Computed values

crystal & symmetry & case & functional & result & observed \\
\hline
LiFe6Ge4 & R-3m & - & r2SCAN & E above hull 0.0 meV/atom; cohesive energy 4.21 eV/atom; density of states at the Fermi level 0.34 per eV per atom; unenhanced Sommerfeld coefficient γ 8.7 mJ/(mol K²); crystal density 7.27 g/cm^3 & LiFe6Ge4 (monoclinic, C2/m): density = 7.1 g/cm³ (directly measured, not X-ray density) \\
Bi2Pd & Fm-3m & - & PBEsol+DMFT & electronic specific-heat coefficient γ 2.349 mJ/(mol K²) & Bi2Pd (β, I4/mmm): Sommerfeld coefficient = 7.56 mJ/(mol K²) (single crystal, specific heat) \\
Sr3LaIr8 & R3m & - & r2SCAN & E above hull 31 meV/atom; cohesive energy 5.97 eV/atom; density of states at the Fermi level 0.72 per eV per atom; unenhanced Sommerfeld coefficient γ 20.3 mJ/(mol K²); crystal density 14.1 g/cm^3; formation enthalpy with spin-orbit coupling -0.449 eV/atom & - \\
Zn$_3$MnS$_4$ & P3m1, trigonal & - & r2SCAN & vib. entropy (50 K) 25.6 J/(mol K); vib. entropy (100 K) 76.8 J/(mol K); vib. entropy (200 K) 169.6 J/(mol K); vib. entropy (298 K) 238.4 J/(mol K); vib. entropy (600 K) 370.4 J/(mol K); vib. entropy (1000 K) 470.4 J/(mol K) & - \\
Pr$_2$O$_2$Se & P-3m1, trigonal & - & r2SCAN & molar heat capacity at constant volume at 50 K 27.0 J/(mol K); molar heat capacity at constant volume at 100 K 62.0 J/(mol K); molar heat capacity at constant volume at 200 K 96.5 J/(mol K); molar heat capacity at constant volume at 298 K 110.0 J/(mol K); molar heat capacity at constant volume at 600 K 120.5 J/(mol K); molar heat capacity at constant volume at 1000 K 123.0 J/(mol K) & - \\
Y$_3$PdSn$_3$ & C2/m, monoclinic & - & r2SCAN & E above hull 11 meV/atom; cohesive energy 4.65 eV/atom; density of states at the Fermi level 0.45 per eV per atom; unenhanced Sommerfeld coefficient γ 7.35 mJ/(mol K²); crystal density 6.84 g/cm^3; formation enthalpy with spin-orbit coupling -0.901 eV/atom & - \\
CaNiSb$_2$ & P4/nmm, tetragonal & - & PBEsol+DMFT & electronic specific-heat coefficient γ 5.352 mJ/(mol K²) & - \\
La$_2$Pd$_5$Cu$_5$ & Pmmm, orthorhombic & - & r2SCAN & E above hull 9 meV/atom; cohesive energy 4.49 eV/atom; density of states at the Fermi level 0.31 per eV per atom; unenhanced Sommerfeld coefficient γ 8.6 mJ/(mol K²); crystal density 9.24 g/cm^3 & - \\
Ag$_4$Al$_5$ & Cm, monoclinic & - & r2SCAN & E above hull 37 meV/atom; cohesive energy 3.27 eV/atom; density of states at the Fermi level 0.30 per eV per atom; unenhanced Sommerfeld coefficient γ 6.30 mJ/(mol K²); crystal density 6.36 g/cm^3 & - \\
Y$_2$InSbO$_7$ & Imma, orthorhombic & - & r2SCAN & molar heat capacity at constant volume at 50 K 33 J/(mol K); molar heat capacity at constant volume at 100 K 90 J/(mol K); molar heat capacity at constant volume at 200 K 172 J/(mol K); molar heat capacity at constant volume at 298 K 213 J/(mol K); molar heat capacity at constant volume at 600 K 255 J/(mol K); molar heat capacity at constant volume at 1000 K 267 J/(mol K) & - \\
AlCo$_2$ & Fd-3m, cubic & - & PBEsol+DMFT & electronic specific-heat coefficient γ 11.082 mJ/(mol K²) & - \\
Ta$_3$Mn & P4/mmm, tetragonal & - & PBEsol+DMFT & electronic specific-heat coefficient γ 12.256 mJ/(mol K²) & - \\
BaPtGe & P2$_1$3, cubic & - & r2SCAN & molar heat capacity at constant volume at 50 K 36.6 J/(mol K); molar heat capacity at constant volume at 100 K 57.9 J/(mol K); molar heat capacity at constant volume at 200 K 69.6 J/(mol K); molar heat capacity at constant volume at 298 K 72.3 J/(mol K); molar heat capacity at constant volume at 600 K 74.1 J/(mol K); molar heat capacity at constant volume at 1000 K 74.7 J/(mol K) & - \\
ZnNiPtO4 & Imma & - & r²SCAN+U & vib. entropy (50 K) 7.0 J/(mol K); vib. entropy (100 K) 29.4 J/(mol K); vib. entropy (200 K) 80.5 J/(mol K); vib. entropy (298 K) 126.7 J/(mol K); vib. entropy (600 K) 231.0 J/(mol K); vib. entropy (1000 K) 315.7 J/(mol K) & - \\
Ca6N2Te3 & R-3c & - & r²SCAN+rVV10 & vib. entropy (50 K) 36 J/(mol K); vib. entropy (100 K) 118 J/(mol K); vib. entropy (200 K) 253 J/(mol K); vib. entropy (298 K) 349 J/(mol K); vib. entropy (600 K) 531 J/(mol K); vib. entropy (1000 K) 669 J/(mol K) & - \\
SrAuZn$_3$ & I4mm, tetragonal & - & r2SCAN & E above hull 33 meV/atom; cohesive energy 2.33 eV/atom; density of states at the Fermi level 0.50 per eV per atom; unenhanced Sommerfeld coefficient γ 5.90 mJ/(mol K²); crystal density 7.75 g/cm^3; formation enthalpy with spin-orbit coupling -0.414 eV/atom & - \\
TaFe$_3$ & R3m, rhombohedral & - & r2SCAN & E above hull 1 meV/atom; cohesive energy 5.55 eV/atom; density of states at the Fermi level 0.71 per eV per atom; unenhanced Sommerfeld coefficient γ 6.68 mJ/(mol K²); crystal density 11.03 g/cm^3; formation enthalpy with spin-orbit coupling -0.065 eV/atom & - \\
Ta2MnFe & Fm-3m & - & r2SCAN & E above hull 44 meV/atom; cohesive energy 6.02 eV/atom; density of states at the Fermi level 0.47 per eV per atom; unenhanced Sommerfeld coefficient γ 4.48 mJ/(mol K²); crystal density 13.8 g/cm^3; formation enthalpy with spin-orbit coupling -0.081 eV/atom & - \\
Mg$_2$PtRhCu$_4$ & I4/mmm, tetragonal & - & PBEsol+DMFT & electronic specific-heat coefficient γ 5.384 mJ/(mol K²) & - \\
La$_5$Ga$_2$Te$_2$ & Cmce, orthorhombic & - & r²SCAN+rVV10 & E above hull 19 meV/atom; cohesive energy 4.72 eV/atom; density of states at the Fermi level 0.56 per eV per atom; unenhanced Sommerfeld coefficient γ 11.97 mJ/(mol K²); crystal density 6.44 g/cm^3; formation enthalpy with spin-orbit coupling -1.139 eV/atom & - \\
double perovskite Ba2MnWO6 & Fm-3m & - & harmonic phonons (r²SCAN+U, with PBEsol+U's Born charges) & ratio of upper to lower edge of the lowest phonon band gap (r2SCAN+U, 1 if no gap) 1.04; vibrational zero-point energy at the r2SCAN+U level 54.5 meV/atom; phonon entropy at 298 K calculated with r²SCAN+U 250 J/(mol K); r2SCAN+U harmonic constant-volume heat capacity at 298 K 205 J/(mol K); r2SCAN+U frequency of the octahedral tilting mode (imaginary modes shown as negative) 88 1/cm & - \\
ordered Mg$_{0.75}$Zn$_{0.25}$Se & P-43m, cubic & - & r²SCAN+rVV10 & vib. entropy (50 K) 8.6 J/(mol K); vib. entropy (100 K) 23.6 J/(mol K); vib. entropy (200 K) 48.6 J/(mol K); vib. entropy (298 K) 66.4 J/(mol K); vib. entropy (600 K) 99.8 J/(mol K); vib. entropy (1000 K) 125.0 J/(mol K) & - \\
Co$_5$Cu$_3$ & R-3m, rhombohedral & (0001)-plane biaxial strain: +1.5% & PBEsol+DMFT & electronic specific-heat coefficient γ 182.56 mJ/(mol K²) & - \\
BaRh$_2$Ge$_2$ & I4/mmm, tetragonal & - & PBEsol+DMFT & electronic specific-heat coefficient γ 3.140 mJ/(mol K²) & - \\